Computed values

When NdPt₂B (P6₂22) is calculated with r2SCAN, the ε_2^inter(3 eV) is 13 and the ε_2^inter(5 eV) is 9.7.

We ran r2SCAN on Sr₂Zn₃Al₄Si (P-4m2) and found that its ε_2^inter(0.5 eV) is 75, its ε_2^inter(0.75 eV) is 49, its ε_2^inter(1 eV) is 23, its ε_2^inter(1.25 eV) is 16, its ε_2^inter(1.5 eV) is 15 and its ε_2^inter(2 eV) is 27.

When BaCuSn₂Se₄ (Cmcm) is calculated with r2SCAN+rVV10, the ε_2^inter(3 eV) is 19 and the ε_2^inter(5 eV) is 9.7.

We ran r2SCAN on Y₂AuSn (Amm2) and found that its ε_2^inter(3 eV) is 8.3 and its ε_2^inter(5 eV) is 11.

We ran r2SCAN on Ru₂AlGe (Fm-3m) and found that its ε_2^inter(3 eV) is 16 and its ε_2^inter(5 eV) is 5.5.

We ran r2SCAN+rVV10 on Ba₂AuBi₃ (Pmm2) and found that its ε_2^inter(3 eV) is 9.8 and its ε_2^inter(5 eV) is 6.8.

We ran r2SCAN on La₄Ru₂Zn (R-3m) and found that its ε_2^inter(0.5 eV) is 53, its ε_2^inter(0.75 eV) is 46, its ε_2^inter(1 eV) is 37, its ε_2^inter(1.25 eV) is 28, its ε_2^inter(1.5 eV) is 20 and its ε_2^inter(2 eV) is 19.

We ran r2SCAN on CaScMgIn (F-43m) and found that its ε_2^inter(3 eV) is 13 and its ε_2^inter(5 eV) is 5.3.